Measured properties

- K2SiF6 (K2PtCl6 type, Fm-3m, Z = 4): unit-cell volume (experimental) 545.3 Å³, or 15.15 Å³ per atom
- Na2TiF6 (hexagonal, P321, 27 atoms per cell): unit-cell volume (experimental) 376 Å³, or 13.93 Å³ per atom